Simulation summary

Formula; Symmetry; System; Method; Remark; me* [m0]
trigonal CsCaNdBr6; P-31c; -; r2SCAN+rVV10; -; 8.90
monoclinic K2Te2O5; P21/c; -; DFT-r2SCAN; -; 1.40
tetragonal CsNaO; P4/nmm; -; r2SCAN+rVV10; -; 0.37
tetragonal Cu2BeSiS4; I-42m; -; DFT-r2SCAN; -; 0.56
monoclinic Cs3TbEr2S6; C2/m; -; r2SCAN+rVV10; -; 0.47
triclinic C6H6AlIO2; P-1; at p = 0.5 GPa; r2SCAN+D3(BJ); doubtful; 4.25
monoclinic BaPdO3; C2/m; -; WC; doubtful; 1.05
rhombohedral Ga3Al5P7As; R3m; -; DFT-PBEsol; -; 0.35
BaSrW2O8; I-4m2; -; DFT-r2SCAN; -; 1.10
rhombohedral Ga4B6O15; R3; -; DFT-r2SCAN; -; 0.54
AuCN; P6mm; -; r2SCAN+rVV10; -; 0.20
trigonal CsKNa2Te2; P-3m1; -; DFT-r2SCAN; -; 0.25
monoclinic CaMgNbN3; C2; -; DFT-PBEsol; -; 0.56
Sr2AlNbO6; I4/m; -; DFT-HSE06; doubtful; 0.87
orthorhombic Al4PAsSb2; Amm2; -; DFT-HSE06; -; 0.22
BaAgNaSe2; Cmme; -; DFT-r2SCAN; -; 0.19
CsK2InCl6; R-3; -; BLYP; -; 0.87
Cs2SeI6; Fm-3m; -; r2SCAN+rVV10; -; 0.25
tetragonal KLaSn2O6; P4/mmm; -; SCAN; -; 0.23
Sc3BiSeO5; P21/m; -; DFT-PBEsol; doubtful; 0.95
monoclinic NaFeZr2F11; C2/m; -; r2SCAN+U; -; 7.20
AcReO4F2; P1; -; DFT-r2SCAN; -; 6.20
CsPuTaO6; Imma; -; DFT-r2SCAN; -; 3.60
triclinic SrZnCr(PO4)2; P-1; -; r2SCAN+U; -; 0.81
SrHgTc2O8; P-3m1; -; r2SCAN+rVV10; -; 2.00
monoclinic Ta2SnO6; C2/m; -; DFT-r2SCAN; doubtful; 0.97
monoclinic C6H8Ag5N3O11S2; C2/m; -; r2SCAN+rVV10; -; 8.10
monoclinic BiS2; P21; -; r2SCAN+rVV10; -; 0.27
monoclinic Sb4S3Te3; Cm; -; r2SCAN+rVV10; -; 0.35
monoclinic NdTbCl3; C2/m; -; r2SCAN+rVV10; -; 1.80
monoclinic Sc2(SeO4)3; P21/c; -; DFT-r2SCAN; -; 1.70
cubic Fr2TlSbI6; Fm-3m; -; r2SCAN+rVV10; -; 0.22